DFT results

crystal; symmetry; system; theory; remark; net spin moment of the cell [μB]; largest spin moment on one atom [μB]
CuGeO3; -; neutral missing Ge atom in a sheet, 30-atom cell; r2SCAN+rVV10; not the ground state; 2; 0.669
InBN2; I-42d; substitutional C impurity at the N site, 1 in 16; DFT (LDA); -; 1; 0.357
GaS; R-3m; substitutional Ru impurity at the S site, 1 in 14; rMS-RPBEl; -; 2; 1.566
Be2Hg2STe3; Pmm2; V substituting for Be (next to 4 Te), 1 in 8; DFT-r2SCAN; -; 2.998; 2.588
K2Li4AsSb; Pmm2; substitutional Si impurity at the Sb site, 1 in 4; DFT-r2SCAN; -; 1; 0.322
ZnTe; P6422; substitutional Fe impurity at the Zn site, 1 in 12; DFT-r2SCAN; -; 4; 3.455
Cd3B2O6; P-1; neutral missing Cd atom (site 3 of 3), 44-atom cell; DFT-PBEsol; doubtful: the cell isn't fully relaxed; 1.082; 0.179
hexagonal YInO3; P63cm; substitutional P impurity at the O site (site 3 of 4), 1 in 18; r2SCAN+rVV10; -; 1; 0.431
Ge2As2Te5; P-3m1; substitutional Re impurity at the Ge site, 12.5% Re; TASK; doubtful: the moment doesn't fit the electron count, so bands are partly filled on this k-mesh; 1.444; 1.263
cubic BaZrO3; -; substitutional P impurity at the O site, 1 in 24; DFT-PBEsol; -; 1; 0.427
InAl4N5; Imm2; neutral missing In atom, 50-atom cell; DFT-r2SCAN; -; 3; 0.610
InCrO2; R-3m; substitutional Co impurity at the Cr site, 1 in 7; DFT-r2SCAN; doubtful: the moment doesn't fit the electron count, so bands are partly filled on this k-mesh; 21.51; 2.956
BaTa6O16; Amm2; substitutional Ru impurity at the Ta site (site 4 of 4), 8.33% Ru; r2SCAN+D3(BJ); -; 3; 1.635
Ba4SeTe3; Cmmm; neutral missing Te atom (site 2 of 2), 32-atom cell; DFT-HSE06; -; 2; 0.019
Cs3MnH5; I4/mcm; substitutional Ba impurity at the Cs site (8-fold site), 1 in 12; DFT-r2SCAN; -; 19; 3.673
wurtzite-stannite MgCu2SiSe4; -; substitutional Co impurity at the Cu site, 1 in 8; DFT-r2SCAN; -; 2; 1.845
MgCd5Te6; P-4m2; P substituting for Te (site 1 of 3), 1 in 12; DFT-PBEsol; doubtful; 0.390; 0.057
CuSiO3; Pmma; Sc substituting for Cu, 8.33% Sc; mBEEF; not the ground state; 10; 0.700
wolframite-type MgMoO4; P2/c; Ta substituting for Mo, 1 in 4; SOGGA; -; 0.999; 0.140
Ca2Nb2O7; Fd-3m; Fe substituting for Nb, 1 in 8; DFT-PBEsol; -; 3; 2.094